Computed values

At the r2SCAN level, the Mg₂NbN₃(10-12) surface (space group P-3m1, #164) shows a workfunction of 3.67 eV.

According to PBE0, Zr on La's site in hexagonal La2O3 (space group P-3m1) (remark: a level of Zr_La(0) may be missing) has a metastable (0/+1) CTL above the VBM of 5.18 eV and a metastable (−1/0) CTL above the VBM of 5.19 eV.

According to r2SCAN, 2H-MoS2 (space group P63/mmc) has a per-axis u_rms of S at T = 0 K of 4.4 pm, a per-axis u_rms of S at T = 300 K of 7.3 pm, a per-axis u_rms of Mo at T = 0 K of 3.1 pm and a per-axis u_rms of Mo at T = 300 K of 6.2 pm.

At the optPBE-vdW level, Hf₂Sn₃S₁₀ (space group P-3m1, #164) shows an average volume per atom of 23.8 A^3/atom.

According to r2SCAN+rVV10, the Sr₂Sb(001) surface (space group I4/mmm, #139) (outermost layer Sr, subsurface Sb) has a workfunction of 1.91 eV.

According to HSE06, NaSrYH₆ (space group P3, #143) has a calculated smallest direct gap of 4.73 eV and a calculated SOC-corrected band gap of 4.06 eV.

At the r2SCAN level, Sc₁₃Ni₆In (space group R-3m, #166) shows a bandwidth of hyperbolic dispersion of 0.00 eV and a mean ε2 over 800–2500 nm (interband only, no Drude term) of 35.

At the r2SCAN level, LaPt₄Sn₁₂ (space group Im-3, #204) shows a shortest Pt–Sn distance of 2.67 Å and a shortest La–Sn distance of 3.59 Å.